Computed values

crystal, symmetry, case, method, result
monoclinic Bi₁₀Mo₃O₂₄, No. 5, "missing O atom (v(O)), site 4c at 0.11 0.76 0.42", DD-RSH-CAM, transition level above valence band (+2/+1) 3.34 eV; transition level below conduction band (+2/+1) 1.24 eV
triclinic C₈H₁₆CuN₆O₇, No. 2, -, r²SCAN+rVV10, "electrons per atom (filled shells, Cu 3d) 9.3; band centre from the valence band top (filled shells, Cu 3d) -2.46 eV; electrons per atom (filled shells, C 2p) 2.5; band centre from the valence band top (filled shells, C 2p) -5.61 eV; electrons per atom (filled shells, O 2p) 4.8; band centre from the valence band top (filled shells, O 2p) -4.45 eV"